DFT results

Within HSE06 hybrid DFT, C6H8Cl2N4 in C2/c, monoclinic is found to have a calculated Eg of 4.7 eV.
CsHgVCl6 in C2 was studied in r²SCAN+U+rVV10, where its calculated Eg equals 1.6 eV.